Simulation summary

Compound	Space group	Functional	Result
hexagonal CuPtNb	P$\bar{6}$m2, no. 187	r²SCAN	energy above hull 47 meV/atom; cohesive energy 5.76 eV/atom; states at Fermi level 0.65 per eV per atom; unenhanced Sommerfeld coefficient 4.59 mJ/(mol K²); density 13.12 g/cm³; formation energy with spin-orbit coupling -0.426 eV/atom
Cu3Mn4O12	Im-3	r2SCAN+U	energy above hull 53 meV/atom; states at Fermi level 0.26 per eV per atom; unenhanced Sommerfeld coefficient 11.6 mJ/(mol K²); density 5.55 g/cm³
cubic SnZn$_{6}$Ca$_{12}$	Im$\bar{3}$, no. 204	r²SCAN	energy above hull 22 meV/atom; cohesive energy 2.21 eV/atom; states at Fermi level 0.51 per eV per atom; unenhanced Sommerfeld coefficient 22.8 mJ/(mol K²); density 2.90 g/cm³; formation energy with spin-orbit coupling -0.260 eV/atom
orthorhombic In$_{5}$ZnSc$_{2}$	Amm2, no. 38	r²SCAN	energy above hull 78 meV/atom; cohesive energy 3.01 eV/atom; states at Fermi level 0.42 per eV per atom; unenhanced Sommerfeld coefficient 7.92 mJ/(mol K²); density 6.99 g/cm³
monoclinic PtAsSe$_{4}$	C2/m, no. 12	r2SCAN+rVV10	energy above hull 48 meV/atom; cohesive energy 3.56 eV/atom; states at Fermi level 0.43 per eV per atom; unenhanced Sommerfeld coefficient 6.06 mJ/(mol K²); density 7.31 g/cm³; formation energy with spin-orbit coupling -0.227 eV/atom
orthorhombic CuFeMg$_{4}$La$_{2}$	Amm2, no. 38	r²SCAN	energy above hull 108 meV/atom; cohesive energy 2.94 eV/atom; states at Fermi level 0.57 per eV per atom; unenhanced Sommerfeld coefficient 10.64 mJ/(mol K²); density 4.36 g/cm³
monoclinic Au$_{6}$ZrY$_{2}$	C2/m, no. 12	r²SCAN	energy above hull 89 meV/atom; cohesive energy 4.57 eV/atom; states at Fermi level 0.38 per eV per atom; unenhanced Sommerfeld coefficient 8.01 mJ/(mol K²); density 13.09 g/cm³; formation energy with spin-orbit coupling -0.752 eV/atom
hexagonal Rh$_{6}$LaSi$_{4}$	P$\bar{6}$m2, no. 187	r²SCAN	energy above hull 0.0 meV/atom; cohesive energy 6.05 eV/atom; states at Fermi level 0.31 per eV per atom; unenhanced Sommerfeld coefficient 8.1 mJ/(mol K²); density 8.89 g/cm³
monoclinic WTa$_{10}$	C2/m, no. 12	r²SCAN	energy above hull 13 meV/atom; cohesive energy 7.97 eV/atom; states at Fermi level 1.10 per eV per atom; unenhanced Sommerfeld coefficient 28.5 mJ/(mol K²); density 16.89 g/cm³; formation energy with spin-orbit coupling -0.016 eV/atom
tetragonal Al$_{3}$Cu$_{2}$Co	P4/mmm, no. 123	r²SCAN	energy above hull 3 meV/atom; cohesive energy 4.23 eV/atom; states at Fermi level 0.17 per eV per atom; unenhanced Sommerfeld coefficient 2.40 mJ/(mol K²); density 5.96 g/cm³
tetragonal Fe$_{2}$ZrP$_{2}$	I4/mmm, no. 139	r²SCAN	energy above hull 46 meV/atom; cohesive energy 5.15 eV/atom; states at Fermi level 0.36 per eV per atom; unenhanced Sommerfeld coefficient 4.25 mJ/(mol K²); density 6.98 g/cm³
monoclinic RuNi$_{3}$Si$_{4}$	Pm, no. 6	r²SCAN	energy above hull 7 meV/atom; cohesive energy 5.39 eV/atom; states at Fermi level 0.20 per eV per atom; unenhanced Sommerfeld coefficient 3.76 mJ/(mol K²); density 6.56 g/cm³